{"formula": "C14H14MnN4O4", "sg": "Iba2", "xc": "r2SCAN+rVV10", "largest spin moment within a sphere [μB]": 4.13, "mean spin splitting in the top 1 eV of filled states [eV]": 0.003, "mean spin splitting in the bottom 1 eV of empty states [eV]": 0.005, "best other order less best altermagnet [meV per magnetic atom]": 0.0}
{"formula": "Sr4Ti3Nb2O15", "sg": "R-3m", "xc": "r2SCAN (on a learned potential's structures, which DFT didn't relax again where its forces were small, with any size correction from that potential's own relaxations)", "migration barrier for O by vacancies in all three directions [eV]": 0.78}